Calculated properties

| compound | space group | functional | result |
|---|---|---|---|
| Mo2N | P63/mmc | PBEsol | cell volume V (6 atoms) 70.82 Å³ |
| rhombohedral Cu5Sn | No. 155 | r²SCAN | cell volume V (hexagonal axes, Z = 3) 236.4 Å³ |
| lanthanum dititanate pyrochlore | - | r²SCAN | cell volume V (88 atoms) 1133 Å³ |
| tetragonal scheelite lutetium niobate | - | PET-MAD-S 1.6 (machine-learned potential) | cell volume V 284.0 Å³; number of atoms in the cell 24; volume per atom 11.84 Å³ |
| monoclinic Ti4Ga2Sn5Ge | No. 8 | PBEsol | cell volume V 446.9 Å³; number of formula units Z 2; volume per atom 18.62 Å³ |
| Tl5PSe4Br2 | Amm2 | r2SCAN+rVV10 | cell volume V (24 atoms) 761.8 Å³; volume per atom 31.74 Å³ |
| BaSr2SnN | P4/mmm | PBEsol | cell volume V 145.2 Å³; number of formula units Z 1; volume per atom 29.03 Å³ |
| tetragonal Ti4NbVSi4 | No. 83 | mBEEF | cell volume V 148.0 Å³; number of atoms in the cell 10 |